formula; symmetry; system; functional; remark; result
hexagonal ScRuSi; -; Ga(Si) center (9-fold site), 1/9 substitution; r2SCAN+SOC; doubtful: it includes the strain energy of another functional's geometry; substitution energy 0.54 eV
TeF4; P212121; -; r2SCAN+rVV10; -; "field gradient Vzz (Te) -45.4 ×10²¹ V/m²; field gradient's asymmetry (Te) 0.12"